First-principles data

At the LDA level, C4H6I2N2Zn [Cmcm] shows a unit cell volume (Z = 4) of 932.4 Å³ and a volume per atom of 15.54 Å³.